Simulation summary

Q: What does r²SCAN give for orthorhombic Sc2ZrRu3Si3 in No. 38?
A: The NN Ru–Si separation is 2.42 Å, the NN Sc–Si separation is 2.69 Å and the NN Zr–Si separation is 2.72 Å.

Task: estimate the r²SCAN result for Hf3VFe4 in P4/mmm.
Answer: ρλ along the worst axis 19.0 ×10⁻¹⁶ Ω m² and degree of transport spin polarisation 38 %